Simulation summary

[r2SCAN+DMFT at 600 K with a fixed double counting] Ti₄MnGaAl₂ (space group P4/mmm, tetragonal), double counting: fixed, bands: r2scan, kelvin: 600: proportion of states on the magnetic ions at the poorer edge of the DMFT band gap, defined as 0 if the gap is absent or set by a broad band = 0.00 %, electronic heat capacity coefficient by DMFT = 50.4 mJ/(mol K²)
[r2SCAN] Sr₂MgCu₆Zn (space group C2/m, monoclinic): E_hull = 85 meV/atom, cohesive energy (E_coh) = 3.05 eV per atom, density of states at the Fermi energy = 0.42 per eV per atom, γ_band = 9.9 mJ/(mol K²), D_calc = 5.42 g/cm³